First-principles data

At the AM05 level, cubic LiAg7 in Fm-3m shows a lowest optical phonon frequency at Γ (imaginary shown as negative) of 59.01 cm⁻¹.
At the PBEsol level, hexagonal YGa2 in P6/mmm (+1.2% isotropic strain within the (0001) plane) shows a lowest optical phonon frequency at Γ (imaginary shown as negative) of 35.62 cm⁻¹.
According to PBEsol, trigonal AlBPSb in P3m1 (at 9 GPa) has a lowest optical phonon frequency at Γ (imaginary shown as negative) of 66.13 cm⁻¹, an orientation-averaged phonon thermal conductivity at 300 K of 69.99 W/(m·K), a phonon thermal conductivity κph in the plane normal to c at 300 K of 82.87 W/(m·K), a κL along the c axis at 300 K of 44.22 W/(m·K) and an average κL at 300 K (isotopically pure) of 72.41 W/(m·K).
According to MACE-MPA-0 (machine-learned potential), zinc-blende GaAs in F-43m (+4.5% uniaxial strain along [110]) has a lowest optical phonon frequency at Γ (imaginary shown as negative) of 235.1 cm⁻¹.
According to PBE, InAlAsSb in R3m (-3.6% biaxial strain in the (0001) plane, other dimensions held) has a lowest optical phonon frequency at Γ (imaginary shown as negative) of 41.87 cm⁻¹.
At the PBE+D3(BJ)-ATM level, α-cristobalite SiO2 in P41212 shows a lowest optical phonon frequency at Γ (imaginary shown as negative) of 57.36 cm⁻¹.
At the LDA level, tetragonal RuCoSi2 in P4/mmm shows a lowest optical phonon frequency at Γ (imaginary shown as negative) of 132.4 cm⁻¹.
According to GFN1-xTB (tight binding), zinc blende AlP (-1.6% isotropic strain within the (110) plane) has a lowest optical phonon frequency at Γ (imaginary shown as negative) of 375.5 cm⁻¹.
At the r2SCAN level, hexagonal TiB2 (+2% isotropic strain within the (0001) plane) shows a lowest optical phonon frequency at Γ (imaginary shown as negative) of 502.6 cm⁻¹, an e-ph resistivity at 300 K (I ∥ ab) of 7.509 μΩ-cm, an e-ph resistivity at 300 K (I ∥ c) of 8.782 μΩ-cm, a λep of 0.111 and an electron mean free path at 300 K of 37.41 nm. In the lab, unstrained TiB2 (C32 hexagonal, P6/mmm) shows a resistivity of 9 μΩ cm. In the lab, unstrained TiB2 (P6/mmm) shows a resistivity of 6.5 μΩ cm (single crystal, along c, 293 K).
According to PET-OMAD-S (machine-learned potential), orthorhombic BaGe in Cmcm has a lowest optical phonon frequency at Γ (imaginary shown as negative) of 61.30 cm⁻¹.
At the PET-OMAD-S (machine-learned potential) level, trigonal ordered HgS0.5Se0.5 in P3m1 shows a lowest optical phonon frequency at Γ (imaginary shown as negative) of 20.39 cm⁻¹.
According to PBEsol, hcp Cd (at 3 GPa) has a lowest optical phonon frequency at Γ (imaginary shown as negative) of 43.16 cm⁻¹.
According to EAM (force field), tetrataenite (NiFe) has a lowest optical phonon frequency at Γ (imaginary shown as negative) of 376.3 cm⁻¹.
At the PBEsol level, antiperovskite Sc3InC in Pm-3m shows a lowest optical phonon frequency at Γ (imaginary shown as negative) of 140.6 cm⁻¹.
According to PBEsol, hexagonal diamond Si (at 2 GPa) has a lowest optical phonon frequency at Γ (imaginary shown as negative) of 87.93 cm⁻¹.
According to PET-OMat-S (machine-learned potential), hcp Y in P63/mmc (+1.5% biaxial strain in the (0001) plane) has a lowest optical phonon frequency at Γ (imaginary shown as negative) of 82.16 cm⁻¹.